Computed values

SrCaBN2I (#160); r²SCAN; total spin moment per formula unit 0.00 μB
Ni2InGaO5 (#55); r2SCAN+U; total spin moment per formula unit 0.00 μB
NiPd (C2/m); r²SCAN; total spin moment per formula unit 1.19 μB
Co2Ge (Pnma); r²SCAN; total spin moment per formula unit 1.73 μB
Mn3AlAs3 (#136); r2SCAN+rVV10; total spin moment per formula unit 0.00 μB
Tl4MgI6 (#229); r2SCAN+rVV10; total spin moment per formula unit 0.00 μB
CsScP2O7 (R3m); r²SCAN; total spin moment per formula unit 0.00 μB
CoCu2 (P-6m2); HSEsol (remark: another spin order may be lower); total spin moment per formula unit 1.90 μB
MgZr3C2 (P63/mmc); r²SCAN; total spin moment per formula unit 0.00 μB
Na2V2Br5Cl (#38); r2SCAN+rVV10 (remark: not the ground state); total spin moment per formula unit 6.0 μB
MgTe9 (#5); r2SCAN+rVV10; total spin moment per formula unit 0.00 μB
Cs3RbRhO4 (Cm); HSE06 (remark: another spin order may be lower); total spin moment per formula unit 3.00 μB
W3VS4Se4 (#187); PBE+D3(BJ) (remark: another spin order may be lower); total spin moment per formula unit 0.68 μB
CsNaSr2Ru6As6 (#99); r2SCAN+rVV10; total spin moment per formula unit 0.00 μB
Sc5O7 (#12); r2SCAN+rVV10; total spin moment per formula unit 0.00 μB
FeCoB2 (P21/m); PBE (remark: other calculations of this phase find no net moment); total spin moment per formula unit 1.06 μB
Ba2Nb2O5 (#63); r²SCAN; total spin moment per formula unit 0.00 μB
FeSc24Se23S24 (#1); r²SCAN; total spin moment per formula unit 0.00 μB
BiInSn6Te8 (#160); r²SCAN; total spin moment per formula unit 0.00 μB
Li4PuO5 (#87); r2SCAN+U; total spin moment per formula unit 0.00 μB
AuGaO2 (R-3m); r²SCAN; total spin moment per formula unit 0.00 μB
Cs2RbZnF6 (#225); r²SCAN; total spin moment per formula unit 1.0 μB
Ba3Lu4O9 (R3); r2SCAN+rVV10; total spin moment per formula unit 0.00 μB
HgIn4P4S (#160); r2SCAN+rVV10; total spin moment per formula unit 0.00 μB